{"compound": "NiRh2", "space_group": "Immm", "system": "(013) surface", "method": "DFT (r2SCAN)", "surface energy σ [J m⁻²]": 2.04}
{"compound": "Tl₃AgMn₂Cl₉", "space_group": "P-3m1", "method": "DFT (r2SCAN)", "Curie temperature [K]": 340, "magnetic ordering temperature in the mean-field approximation [K]": 429, "T_CW [K]": 429, "energy width of the spin-wave spectrum [meV]": 75}
{"compound": "Sr₂NiRhGa₄", "space_group": "Amm2", "method": "DFT (r2SCAN)", "V/N [A^3/atom]": 20.7}
{"compound": "TaSe₂", "space_group": "R-3m", "method": "DFT (LDA)", "DOS within ~0.2 eV of E_F [states/eV per atom]": 0.563, "mean magnitude of the group velocity on the Fermi surface [10⁵ m/s]": 4.814}
{"compound": "La₈Ga₂Si", "space_group": "C2/m", "method": "DFT (r2SCAN)", "reflectance at a wavelength of 450 nm [%]": 62, "reflectance at a wavelength of 550 nm [%]": 63, "reflectance at a wavelength of 633 nm [%]": 63, "reflectance at a wavelength of 650 nm [%]": 63}
{"compound": "CaPbSeO6", "space_group": "P312", "method": "hybrid DFT (HSE06)", "conduction-band effective mass [m_0]": 0.41}
{"compound": "Ta₅W₄Mo", "space_group": "P4/mmm", "method": "DFT (r2SCAN)", "5d-projected electron count per Ta site in the occupied bands": 4.0, "DOS-weighted average of E − E_F over occupied Ta 5d states [eV]": -2.10, "5d-projected electron count per W site in the occupied bands": 5.0, "DOS-weighted average of E − E_F over occupied W 5d states [eV]": -2.02, "4d-projected electron count per Mo site in the occupied bands": 5.3, "DOS-weighted average of E − E_F over occupied Mo 4d states [eV]": -1.92}
{"compound": "Ta3Al2C", "space_group": "P4132", "method": "DFT (r2SCAN)", "λ_e-ph": 0.30, "relative contribution of the three lowest phonon branches to λ [%]": 6, "critical temperature for superconductivity [K]": 0.00, "T_c^aniso [K]": 0.00, "γ (with electron-phonon mass enhancement) [mJ/(K² mol of formula units)]": 5.2, "D(E_F) including both spins [per eV per atom]": 0.28}